K3Sc2NpTe6 [C2/m, #12] was studied in r2SCAN+rVV10, where its cohesive energy equals 4.05 eV/atom, its density equals 4.98 g/cm³ and its formation energy with spin-orbit coupling equals -1.433 eV/atom. Within AFQMC, In2SSe2 [Cm] is found to have a cohesive energy of 3.370 eV/atom. Within r²SCAN, Sr3Mg [P4/mmm, #123] is found to have a cohesive energy of 1.79 eV/atom and a density of 2.54 g/cm³. Within r²SCAN, CeNiH4 [P21/m] is found to have a cohesive energy of 3.52 eV/atom and a density of 6.06 g/cm³. Within r²SCAN, CuAlGeSiAs4 [I-4, #82] is found to have a cohesive energy of 3.66 eV/atom. Na2Li3InO4 [C2, #5] was studied in AFQMC, where its cohesive energy equals 3.773 eV/atom. InAl3P3Sb [P3m1, #156] was studied in AFQMC, where its cohesive energy equals 3.831 eV/atom. Within r²SCAN, Ti3Te4 [C2/m] is found to have a cohesive energy of 4.17 eV/atom and a formation energy with spin-orbit coupling of -0.853 eV/atom.